* defect chalcopyrite CdGa₂S₄ (I-4): LDA unit-cell volume 297.1 Å³, number of atoms in the cell 14, volume per atom 21.22 Å³
* Na₂CuSb (Cmcm): r2SCAN+rVV10 cell volume 382.9 Å³, number of formula units Z 4